Calculated properties

crystal	space group	case	method	work function φ [eV]
Heusler Co2NbAl	-	(1 0 0) facet, 2 Co termination above NbAl	DFT-r2SCAN	4.25
Cu2BS3	Cc, monoclinic	(0 0 1) facet, Cu2B termination above 2 S	DFT-r2SCAN	5.03
Sr2CuRuO6	I4/m, tetragonal	(0 0 1) facet, O termination above 2 Sr	DFT-r2SCAN	3.36
Ba5Ag2	C2/c, monoclinic	(1 0 0) facet, Ba termination above Ag	DFT-r2SCAN	2.36
MgNi2Sn2	Pmmn, orthorhombic	(1 0 0) facet, MgNi2Sn2 termination above MgNi2Sn2	DFT-r2SCAN	4.48
Ca4Hg3Bi	I4/mmm, tetragonal	(1 0 1) facet	DFT-r2SCAN	2.94
Y6In2O	Fm-3m, cubic	(1 1 0) facet, Y2In2O termination above 4 Y	DFT-r2SCAN	3.09
Pt4Be	I4/m, tetragonal	(3 1 0) facet	DFT-r2SCAN	5.53